{"compound": "Rb2NaZnBi2", "space_group": "Ibam", "method": "r2SCAN+rVV10", "field gradient Vzz (Bi) [×10²¹ V/m²]": -22.2, "field gradient's asymmetry (Bi)": 0.53, "quadrupole coupling size (Bi) [MHz]": 227, "highest NQR line (Bi) [MHz]": 36.9}
{"compound": "InK2Sb", "space_group": "Pbcm", "method": "r2SCAN+rVV10", "field gradient Vzz (In) [×10²¹ V/m²]": 2.39, "field gradient's asymmetry (In)": 0.17, "quadrupole coupling size (In) [MHz]": 44.7, "highest NQR line (In) [MHz]": 7.43, "field gradient Vzz (Sb) [×10²¹ V/m²]": -19.5, "field gradient's asymmetry (Sb)": 0.34}
{"compound": "AuSeTe2Y4", "space_group": "P2/m", "method": "r2SCAN+rVV10", "field gradient Vzz (Se) [×10²¹ V/m²]": -2.13, "field gradient's asymmetry (Se)": 0.65}
{"compound": "Cs2K3NpO6", "space_group": "C2/m", "method": "r2SCAN meta-GGA", "field gradient Vzz (Cs) [×10²¹ V/m²]": 18.5, "field gradient's asymmetry (Cs)": 0.29, "quadrupole coupling size (Cs) [MHz]": 1.53, "highest NQR line (Cs) [MHz]": 0.326, "field gradient Vzz (Np) [×10²¹ V/m²]": -7.05, "field gradient's asymmetry (Np)": 0.32}
{"compound": "Fe3NbO24P6", "space_group": "R3", "method": "r2SCAN+U", "field gradient Vzz (Nb) [×10²¹ V/m²]": 1.20, "field gradient's asymmetry (Nb)": 0.00, "quadrupole coupling size (Nb) [MHz]": 9.31, "highest NQR line (Nb) [MHz]": 1.55}
{"compound": "Cs2KPdF6", "space_group": "I4/mmm", "method": "r2SCAN meta-GGA", "field gradient Vzz (Cs) [×10²¹ V/m²]": 2.40, "field gradient's asymmetry (Cs)": 0.00, "quadrupole coupling size (Cs) [MHz]": 0.199, "highest NQR line (Cs) [MHz]": 0.043, "field gradient Vzz (K) [×10²¹ V/m²]": -1.13, "field gradient's asymmetry (K)": 0.00}
{"compound": "F6MnTl2", "space_group": "Fm-3m", "method": "r2SCAN+U", "field gradient Vzz (Tl) [×10²¹ V/m²]": 0.00, "field gradient Vzz (Mn) [×10²¹ V/m²]": 0.00, "field gradient Vzz (F) [×10²¹ V/m²]": 12.1, "field gradient's asymmetry (F)": 0.00}
{"compound": "AuBaSe3Y", "space_group": "P21/m", "method": "r2SCAN+rVV10", "field gradient Vzz (Ba) [×10²¹ V/m²]": 3.67, "field gradient's asymmetry (Ba)": 0.15, "quadrupole coupling size (Ba) [MHz]": 20.9, "highest NQR line (Ba) [MHz]": 10.5, "field gradient Vzz (Y) [×10²¹ V/m²]": -2.35, "field gradient's asymmetry (Y)": 0.91}